Simulation summary

Compound & Symmetry & Functional & Remark & B/G ratio & Speed of sound (longitudinal) [km s⁻¹] & Transverse speed of sound [km s⁻¹] & Average elastic wave velocity vm [km s⁻¹] & T_Debye [K] & Minimum lattice thermal conductivity [W/mK] & measured \\
\hline
C12H14AgN3O3S & No. 7 & r²SCAN+rVV10 & - & 2.27 & 4.03 & 2.12 & 2.37 & 335 & 1.0 & - \\
C6H6NO6P & No. 4 & r²SCAN+rVV10 & - & 2.32 & 3.75 & 1.96 & 2.20 & 307 & 0.94 & - \\
MoRh2Pt & No. 38 & r²SCAN & metallic, and in good metals electrons carry most of the heat & 2.52 & 5.59 & 2.85 & 3.19 & 390 & 1.1 & - \\
double perovskite Sr2ZnUO6 & - & r²SCAN & - & 2.78 & 5.22 & 2.57 & 2.89 & 358 & 1.0 & - \\
Sc4Pt2CuZn & R-3m & r²SCAN & metallic, and in good metals electrons carry most of the heat & 2.60 & 4.70 & 2.37 & 2.66 & 304 & 0.78 & - \\
ScIrAs & P-62m & r²SCAN & metallic, and in good metals electrons carry most of the heat & 2.29 & 5.14 & 2.70 & 3.02 & 354 & 0.91 & - \\
brookite (TiO2) & - & r²SCAN & - & 2.41 & 9.02 & 4.66 & 5.22 & 705 & 2.1 & TiO2 (phase not stated): transverse speed of sound 5.15 km/s (isotropic average), Debye temperature 781 K (298 K, from elastic constants, sound velocities); TiO2 (rutile, P42/mnm): longitudinal speed of sound 9.21 km/s \\
Y3ScZn & No. 63 & r²SCAN & metallic, and in good metals electrons carry most of the heat & 1.67 & 4.40 & 2.54 & 2.82 & 279 & 0.58 & - \\
SrGa2Ge2O8 & No. 14 & r²SCAN & - & 2.42 & 5.03 & 2.59 & 2.90 & 353 & 0.94 & - \\
Pd2AuBi & No. 225 & r²SCAN & metallic, and in good metals electrons carry most of the heat & 5.99 & 3.39 & 1.25 & 1.42 & 161 & 0.47 & - \\
Sc4Ni3Au & No. 166 & r²SCAN & metallic, and in good metals electrons carry most of the heat & 2.77 & 4.95 & 2.44 & 2.74 & 320 & 0.84 & - \\
Mn2Pd9Bi & P4/mmm & r²SCAN & metallic, and in good metals electrons carry most of the heat & 3.13 & 4.42 & 2.09 & 2.35 & 280 & 0.77 & - \\
PdPt3Zn4 & No. 139 & r²SCAN & metallic, and in good metals electrons carry most of the heat & 2.67 & 4.48 & 2.24 & 2.51 & 309 & 0.85 & - \\
BaSrRuO4 & No. 107 & r²SCAN & metallic, and in good metals electrons carry most of the heat & 1.96 & 5.90 & 3.25 & 3.62 & 442 & 1.2 & - \\
PtSc6O12 & No. 148 & r²SCAN & - & 3.57 & 6.80 & 3.07 & 3.46 & 459 & 1.4 & - \\
Na2Y(CO3)2(OH) & No. 15 & r²SCAN+rVV10 & - & 2.47 & 5.12 & 2.63 & 2.94 & 391 & 1.1 & - \\
Sr2MgP2 & No. 72 & r²SCAN+rVV10 & - & 1.97 & 5.08 & 2.79 & 3.11 & 311 & 0.67 & - \\
BaCrP2O7 & No. 2 & r²SCAN+U & - & 2.44 & 4.75 & 2.45 & 2.74 & 345 & 0.96 & - \\
Ba2Pd3In & No. 166 & r²SCAN & metallic, and in good metals electrons carry most of the heat & 3.78 & 3.22 & 1.42 & 1.61 & 166 & 0.41 & - \\
cubic perovskite KMnF3 & Pm-3m & r²SCAN+U & - & 2.20 & 5.73 & 3.05 & 3.40 & 413 & 1.1 & longitudinal speed of sound 5.62 km/s (perovskite structure, polycrystal), transverse speed of sound 3.014 km/s (cubic perovskite, 298 K, Hill average of single-crystal elastic constants, ultrasonic pulse), Debye temperature 408.7 K (perovskite, single crystal, 298 K, from elastic constants, from Hill average velocities, ultrasonic pulse) \\
Y3MgFe & No. 12 & r²SCAN & metallic, and in good metals electrons carry most of the heat & 2.18 & 3.99 & 2.13 & 2.38 & 235 & 0.51 & - \\
La5RuSi2 & No. 55 & r²SCAN & metallic, and in good metals electrons carry most of the heat & 2.14 & 3.74 & 2.01 & 2.24 & 219 & 0.46 & - \\
RbAs & No. 19 & r²SCAN+rVV10 & - & 2.16 & 2.74 & 1.47 & 1.64 & 151 & 0.30 & - \\
La2PdAgSb4 & No. 115 & r²SCAN+rVV10 & metallic, and in good metals electrons carry most of the heat & 2.48 & 3.73 & 1.91 & 2.14 & 216 & 0.48 & - \\